PBE+U gives Cs<sub>2</sub>Al<sub>2</sub>V<sub>2</sub>O<sub>9</sub> in P-1, No. 2 a unit cell volume of 290.6 Å³ and a number of atoms in the cell of 15. r2SCAN meta-GGA predicts that Zr2Ni2Al in P4/mbm has a unit cell volume (10 atoms) of 162.2 Å³. r2SCAN meta-GGA predicts that MgTi<sub>2</sub>CrPd<sub>2</sub> in P4/mmm, No. 123 has a unit cell volume (Z = 1) of 91.56 Å³. CHGNet 0.3.0 (machine-learned potential) gives zinc-blende GaN a unit cell volume (8 atoms) of 93.31 Å³.